Computed values

Compound  Symmetry  Method  Energy of the nonpolar reference structure relative to the polar phase [meV atom⁻¹]
Mo1 O8 V2  Cmm2  r2SCAN+rVV10  116